Lu7ThV8O24 (space group Pm) | DFT-r2SCAN | volume of the conventional unit cell (40 atoms) 442.8 Å³ | volume per atom 11.07 Å³
ordered Ga2Sb0.5P1.5As (space group #8) | GFN1-xTB (tight binding) | volume of the conventional unit cell (20 atoms) 476.2 Å³ | volume per atom 23.81 Å³
EuMo6S8 (space group #148) | DFT-PBE | volume of the conventional unit cell (hexagonal axes) 847.3 Å³ | number of atoms in the cell 45
HfTi3Si2C6 (space group P3m1) | DFT (LDA) | volume of the conventional unit cell (12 atoms) 146.6 Å³ | volume per atom 12.22 Å³
NbMoS2Se2 (space group #187) | GFN1-xTB (tight binding) (remark: doubtful: it relaxed to a cell whose proportions differ from the given one's by over 8%) | volume of the conventional unit cell 105.7 Å³ | number of atoms in the cell 6
YCu (space group Pm-3m) | DFT (LDA) | volume of the conventional unit cell (2 atoms) 38.62 Å³
ordered CsMg0.5Zn0.5As (space group #72) | r²SCAN+rVV10 | volume of the conventional unit cell 692.2 Å³ | number of atoms in the cell 24 | volume per atom 28.84 Å³
B1 lutetium nitride | WC | volume of the conventional unit cell 104.6 Å³ | number of formula units Z 4
Ba2GeSe4 (space group #11) | r²SCAN+rVV10 | volume of the conventional unit cell (Z = 2) 430.9 Å³
La2Co (space group #62) | DFT-r2SCAN | volume of the conventional unit cell 318.0 Å³ | number of formula units Z 4 | volume per atom 26.50 Å³
ScZrP (space group #62) | DFT-r2SCAN | volume of the conventional unit cell 231.6 Å³ | number of atoms in the cell 12
InSc2N3 (space group #156) | DFT (LDA) | volume of the conventional unit cell (Z = 1) 85.10 Å³
LaAuO2 (space group #166) | BLYP | volume of the conventional unit cell (hexagonal axes, Z = 3) 249.9 Å³
Zr6Ta3Ir2Rh (space group #65) | SG4 | volume of the conventional unit cell (Z = 2) 443.9 Å³
Ba2Mg4InSn3 (space group #115) | DFT-r2SCAN | volume of the conventional unit cell (10 atoms) 291.5 Å³
Ag5Cu3 (space group #107) | DFT-r2SCAN | volume of the conventional unit cell 242.1 Å³ | number of formula units Z 2
NaCaLa4Pt6As6 (space group #148) | DFT-r2SCAN | volume of the conventional unit cell (hexagonal axes) 1202 Å³ | number of atoms in the cell 54
Ce2Pd2Pb (space group #127) | PET-OMat-S (machine-learned potential) | volume of the conventional unit cell 239.2 Å³ | number of atoms in the cell 10 | volume per atom 23.92 Å³
Al8Te2Se3S3 (space group #8) | PET-OMat-S+D3(BJ) (machine-learned potential) | volume of the conventional unit cell 794.6 Å³ | number of formula units Z 2
MnIrCoSn (space group F-43m) | MACE-MPA-0 (machine-learned potential) | volume of the conventional unit cell (Z = 4) 236.9 Å³
ThIrPtSi2 (space group #129) | DFT-r2SCAN | volume of the conventional unit cell 175.1 Å³ | number of formula units Z 2 | volume per atom 17.51 Å³
RbCaSb (space group #129) | PET-OMat-S+D3(BJ) (machine-learned potential) | volume of the conventional unit cell 237.3 Å³ | number of formula units Z 2 | volume per atom 39.55 Å³
PdAu4Cu3Sn4 (space group #12) | SevenNet-0 (machine-learned potential) | volume of the conventional unit cell (24 atoms) 458.3 Å³ | volume per atom 19.09 Å³
In5GaP3As3 (space group #8) | DFT-PBE | volume of the conventional unit cell (24 atoms) 654.0 Å³